DFT results

Crystal & Symmetry & Theory & Calculated onset above band gap [eV] & Onset of direct absorption at 10 per μm [eV] & Direct absorption at 589 nm [per μm] & Efficiency of an ideal solar cell 0.5 μm thick by direct absorption [%] \\
\hline
RaSe$_3$ & No. 113 & r2SCAN+rVV10 shifted to the HSE06 gap & 0.20 & 3.00 & 0.78 & 17.3 \\
K$_8$ZnTl$_{10}$ & No. 126 & r2SCAN shifted to the HSE06 gap & 0.26 & 1.19 & 67 & 4.9 \\
FrWCl$_6$ & No. 15 & r2SCAN+U+rVV10 shifted to the HSE06 gap & 0.20 & 2.68 & 0.40 & 15.0 \\
Na$_4$Ca$_2$SnP$_4$ & No. 9 & r2SCAN+rVV10 shifted to the HSE06 gap & 0.30 & 2.90 & 2.4 & 23.5 \\
Tl$_2$PaNp$_2$Se$_6$ & No. 12 & r2SCAN+rVV10 shifted to the HSE06 gap & 0.13 & 2.75 & 3.0 & 18.3 \\
KCoIrSe3 & P21/m & r2SCAN shifted to the HSE06 gap & 0.10 & 2.26 & 8.6 & 21.3 \\
La2MgNbO6 & R-3 & r2SCAN shifted to the HSE06 gap & 0.13 & 2.06 & 23 & 16.1 \\
Sr3AlP3 & Pnma & r2SCAN+rVV10 shifted to the HSE06 gap & 0.46 & 2.81 & 1.9 & 19.4 \\